DFT results

We ran DFT-r2SCAN on B<sub>i</sub> in Hf1 N2 Zn1 (P3m1, No. 156) and found that its volume that one added B atom takes up is 13.0 Å³ and its change of the cell's net moment with one B atom added is 0.00 μB.